## monoclinic ordered PtGe0.5Si0.5 [P2_1/c]
WC results
cell volume V (16 atoms): 253.0 Å³